| compound | space group | case | method | remark | result | experiment |
|---|---|---|---|---|---|---|
| TiNb₄N₅ (titanium niobium nitride) | No. 12 | at a pressure of 12 GPa | DFT-PBEsol | - | V/N 10 Å^3/atom | - |
| KTeO₂F | No. 14 | - | DFT-r2SCAN | - | number of 3p electrons per potassium atom in filled states 6.0; barycentre of the filled part of the K 3p band referenced to the valence band edge Ev -11.15 eV; number of 5s electrons per tellurium atom in filled states 1.3; barycentre of the filled part of the Te 5s band referenced to the valence band edge Ev -7.73 eV; number of 5p electrons per tellurium atom in filled states 1.9; barycentre of the filled part of the Te 5p band referenced to the valence band edge Ev -3.79 eV | - |
| RuRh₂Al₃ intermetallic | No. 123 | - | DFT-PBEsol | - | product of resistivity and electron mean free path in the ab plane 14.12 10⁻¹⁶ Ω m²; ρλ product along [001] 19.12 10⁻¹⁶ Ω m²; Poisson's ratio from the Hill-averaged bulk and shear moduli 0.260; polycrystalline longitudinal sound velocity 6.803 km/s; vt (polycrystal) 3.877 km/s; Debye temperature ΘD from the average sound velocity 543.8 K | - |
| Y₂ScCu₄Ge₂Si₂ | No. 71 | - | DFT-r2SCAN | - | 4d-projected local density of states at the Fermi level per eV per yttrium atom 0.25; 3d-projected local density of states at the Fermi level per eV per scandium atom 0.35; 3d-projected local density of states at the Fermi level per eV per copper atom 0.074; 4s-projected local density of states at the Fermi level per eV per germanium atom 0.005; 4p-projected local density of states at the Fermi level per eV per germanium atom 0.088; 3p-projected local density of states at the Fermi level per eV per silicon atom 0.22 | - |
| Sr₂TiO₃F₂ | No. 129 | - | DFT-HSE06 | - | ε∞ 3.21; optical index n 1.79; optical birefringence 0.113; below-bandgap Fresnel reflectance 0.080; electronic polarizability αe 11.3 Å³ per formula unit | - |
| anatase-type ZrO₂ | - | - | HSE06+BSE | - | EB of the lowest-lying direct exciton 0.511 eV; first bright exciton energy EX 5.273 eV; n at 589 nm including e–h interaction 2.151 | ZrO2 (phase not stated): refractive index 2.2 (mean index) |
| LaSiP₃ | No. 14 | electrons | HSE06 + spin-orbit coupling | - | thermopower S with 1e+18 carriers/cm³ at 600 K -528 uV/K; thermopower S with 1e+19 carriers/cm³ at 600 K -334 uV/K; thermopower S with 1e+20 carriers/cm³ at 600 K -177 uV/K; thermopower S with 1e+21 carriers/cm³ at 600 K -97 uV/K | - |
| Ti₃Mg₂ intermetallic | No. 166 | (0001) biaxial strain, ε∥ = -2.4%, ε⊥ = 0 | PBEsol+DMFT | - | computed energy gap 0.0 eV | - |
| NaAl₅Ti₂O₁₂ (sodium aluminum titanium oxide) | No. 55 | - | r²SCANh | - | computed Eg^dir 4.21 eV; mass per unit volume 3.67 g/cm3; decomposition energy ΔEd (compound minus competing phases) -4 meV per atom | density 3.6 g/cm³ (single crystal, X-ray density, Weissenberg X-ray diffraction) |
| Sc2RhAu | P4/mmm | - | DFT-r2SCAN | - | small-sphere absorption in water over the 400–700 nm range 25 μm²/μm³; small-sphere absorption in water over the 700–1350 nm range 7.3 μm²/μm³ | - |
| Pt₂PdSe₆ (platinum palladium selenide) | No. 162 | [11-20]–[1-100] shear strain: +0.75% | BEEF-vdW | - | computed energy gap 0.0 eV | - |
| Ca₂PbUO₆ (calcium lead uranium oxide) | No. 146 | - | DFT-r2SCAN | - | VB1–VB2 splitting 0.80 eV | - |
| Tl₅GaS₄ (thallium gallium sulfide) | No. 59 | - | r²SCAN+rVV10 | - | ⟨q_Bader⟩(Tl) 0.53 e; ⟨q_Bader⟩(Ga) 1.28 e; ⟨q_Bader⟩(S) -0.98 e | - |
| La₅Ga₂Bi₂ intermetallic | No. 64 | - | r²SCAN+rVV10 | - | computed energy gap 0.0 eV | - |
| Hg₃ZnS₄ (mercury zinc sulfide) | No. 215 | - | DFT-r2SCAN | doubtful | average lattice thermal conductivity at 300 K 0.735 W/(m K); lattice thermal conductivity (κxx + κyy + κzz)/3 at 300 K with one isotope per element 0.739 W/(m K) | - |
| P₂TeS₆ | No. 146 | - | r²SCAN+rVV10 | - | second-order elastic constant C11 60.0 GPa; second-order elastic constant C12 27.3 GPa; second-order elastic constant C13 4.5 GPa; second-order elastic constant C33 27.2 GPa; second-order elastic constant C44 6.7 GPa; second-order elastic constant C14 -0.8 GPa | - |
| BaTeBr | No. 71 | - | PET-OMAD-S+D3(BJ) (machine-learned potential) | - | formation energy per atom -1.8 eV/atom | - |
| Bi₂MgMnS₄Br₂ | No. 12 | - | DFT-r2SCAN | - | principal component of the electric field gradient at the bismuth site -31.3 ×10²¹ V/m²; EFG asymmetry parameter η at the Bi site 0.20; abs(CQ) for Bi 320 MHz; maximum bismuth nuclear quadrupole resonance (NQR) frequency 53.1 MHz; principal component of the electric field gradient at the magnesium site -0.41 ×10²¹ V/m²; EFG asymmetry parameter η at the Mg site 0.84 | - |
| Sc₆Ni₅Rh intermetallic | No. 65 | - | DFT-r2SCAN | - | ρλ along the worst axis 8.84 ×10⁻¹⁶ Ω m² | - |
| Sr₂PdGe (strontium palladium germanide) | No. 38 | - | DFT-HSE06 | - | computed energy gap 0.0 eV | - |
| LaBiSe₃ (lanthanum bismuth selenide) | No. 63 | - | r²SCAN+rVV10 | - | Bi–Se nearest-neighbor distance 2.83 Å; La–Se nearest-neighbor distance 2.97 Å | - |
| Cd5ZnS4Te2 | P3m1 | neutral S vacancy (site 3 of 4), 36-atom cell | DFT-r2SCAN | - | mean outward displacement of first-shell atoms from the defect site -0.381 Å; largest displacement of a host atom 0.454 Å | - |
| PrZn₃P₃ (praseodymium zinc phosphide) | No. 194 | - | DFT-r2SCAN | 4f levels left out | linear pressure coefficient of Eg -32.4 meV/GPa; computed V(dE_g/dV) 2.57 eV; computed volume deformation potential of the minimum direct band gap 0.67 eV; B 79.3 GPa | - |
| PbCrO3 | Pm-3m | - | r²SCAN+U | - | number of 2p electrons per oxygen atom in filled states 4.9; centroid of the occupied O 2p PDOS (EF = 0) -3.17 eV | - |